Simulation summary

According to r2SCAN, CsNa2CuS2 (I4/mmm) has a unit cell volume (12 atoms) of 333.3 Å³.
According to PBEsol, HfPtGe (Pnma) has a unit cell volume of 198.3 Å³ and a number of atoms in the cell of 12.
At the r2SCAN level, Ta2S3 (P21/m) shows a unit cell volume of 178.4 Å³ and a number of atoms in the cell of 10.
At the r2SCAN level, CsRbZnO2 (C2/m) shows a conventional cell volume of 412.0 Å³, a number of atoms in the cell of 20 and a volume per atom of 20.60 Å³.
According to r2SCAN, LiAgO2 (Pmmm) has a volume of the unit cell of 48.52 Å³ and a number of atoms in the cell of 4.
At the Tersoff (force field) level, Si7C (Amm2) shows a volume of the conventional unit cell (16 atoms) of 271.6 Å³ and a volume per atom of 16.97 Å³.
According to PBEsol, Mn2Cd2N (Cmmm) has a unit cell volume of 143.9 Å³ and a number of atoms in the cell of 10.
At the r2SCAN level, TlInMnSnI6 (R3) shows a cell volume (hexagonal axes) of 1231 Å³ and a number of atoms in the cell of 30.
According to MACE-MPA-0 (machine-learned potential), FePtCu2 (I-4m2) has a unit-cell volume of 104.4 Å³ and a number of formula units Z of 2.
At the SG4 level, AuZn (P213) shows a cell volume V (Z = 4) of 124.3 Å³.
At the optB88-vdW level, Au3Zn (Cmmm) shows a volume of the conventional unit cell (8 atoms) of 138.5 Å³.
According to r2SCAN, Zn4PbGeO8 (F-43m) has a conventional cell volume (Z = 4) of 631.2 Å³.
At the SevenNet-l3i5 (machine-learned potential) level, ordered NbAs0.5P0.5 (Imm2) shows a unit cell volume of 136.9 Å³ and a number of atoms in the cell of 8.
According to r2SCAN, Sr3BrCl5 (Amm2) has a cell volume V (18 atoms) of 491.2 Å³ and a volume per atom of 27.29 Å³.
According to HSE06+D3, ScClF2 (Cmcm) has a volume of the unit cell (16 atoms) of 297.4 Å³.
According to PET-OMat-S (machine-learned potential), Ca4AgAu2Bi (R-3m) has a cell volume V (hexagonal axes) of 641.3 Å³ and a number of formula units Z of 3.
At the MACE-MPA-0 (machine-learned potential) level, PbTiO3 (R3m) shows a cell volume (hexagonal axes, Z = 3) of 195.3 Å³.
According to CAM-B3LYP, Ag2HgSiSe4 (I-42m) has a unit cell volume of 421.3 Å³ and a number of formula units Z of 2.
According to PBE, B6Sb (Pm-3m) has a cell volume V (7 atoms) of 74.06 Å³ and a volume per atom of 10.58 Å³.
According to r2SCAN, Na3(HSO4)(SO4)·2H2O (P1) has a cell volume of 225.4 Å³ and a number of formula units Z of 1.
According to PBE, BiAlO3 (R3m) has a volume of the unit cell (hexagonal axes, 15 atoms) of 173.1 Å³ and a volume per atom of 11.54 Å³.
At the HISS level, Ti2Te (P6_3/mmc) shows a cell volume V of 116.9 Å³ and a number of formula units Z of 2.
At the r2SCAN+D4 level, cubic Hf3N4 shows a unit cell volume of 299.6 Å³ and a number of formula units Z of 4.
According to rVV10, PbMn2Br6 (C2/m) has a cell volume V (18 atoms) of 541.5 Å³.